Task: estimate the r2SCAN + spin-orbit coupling result for free holes in rhombohedral CuGeAsS (R3m, rhombohedral) (remark: The undoped crystal's own electrons and holes change the coefficient by 10 μV/K or more up to 10²⁰ per cm³ at 300 K, up to 10²⁰ at 600 K and up to 10²¹ at 900 K, and the second set's often at heavier doping and lower temperature too. Those values, of which some even have their sign reversed, hang on the overlap, and on giving electrons and holes the same relaxation time. r2SCAN can close a real gap. HSE06 gives these bands a gap of 0.40 eV).
Answer: Seebeck coefficient at 300 K and a carrier concentration of 1e+18 cm⁻³ -68 μV K⁻¹, Seebeck coefficient at 300 K and a carrier concentration of 1e+19 cm⁻³ -51 μV K⁻¹, Seebeck coefficient at 300 K and a carrier concentration of 1e+20 cm⁻³ 83 μV K⁻¹ and Seebeck coefficient at 300 K and a carrier concentration of 1e+21 cm⁻³ 38 μV K⁻¹

Task: estimate the HSE06 + spin-orbit coupling result for free holes in tetragonal HgAg2SiTe4 (I-42m, tetragonal).
Answer: Seebeck coefficient at 300 K and a carrier concentration of 1e+18 cm⁻³ 400 μV K⁻¹, Seebeck coefficient at 300 K and a carrier concentration of 1e+19 cm⁻³ 228 μV K⁻¹, Seebeck coefficient at 300 K and a carrier concentration of 1e+20 cm⁻³ 97 μV K⁻¹ and Seebeck coefficient at 300 K and a carrier concentration of 1e+21 cm⁻³ 43 μV K⁻¹